First-principles data

A15 PtV3 (space group Pm-3n), under uniaxial strain of +0.75% in the [110] direction by r2SCAN meta-GGA => frequency of the lowest Γ-point optical mode (negative values denote imaginary frequencies) 90.89 cm-1
AgBi2O4 (space group P4/ncc) by r2SCAN meta-GGA => 4d orbital population per Ag atom (occupied states) 9.4, occupied Ag 4d band center relative to the valence band maximum -4.04 eV, 6s orbital population per Bi atom (occupied states) 1.7, occupied Bi 6s band center relative to the valence band maximum -9.15 eV, 6p orbital population per Bi atom (occupied states) 1.4, occupied Bi 6p band center relative to the valence band maximum -3.99 eV
Ag2H2F5 (space group C2/m) by r2SCAN meta-GGA => shortest H–F distance 1.04 Å, shortest Ag–F distance 2.15 Å
Gd3InO6 (space group R-3) by r2SCAN meta-GGA => sum of the 0 K compliance matrix elements S11 and S12 5.40 1/TPa, elastic compliance S13 at 0 K -3.42 1/TPa, elastic compliance S33 at 0 K 9.87 1/TPa